Simulation summary

Crystal  Space group  Functional  Result
monoclinic Fe2Se3O12  No. 14  r2SCAN+U  unit cell volume 920.7 Å³; number of formula units Z 4; volume per atom 13.54 Å³
orthorhombic CuAg2AsS4  No. 31  r²SCAN  unit cell volume (Z = 2) 334.4 Å³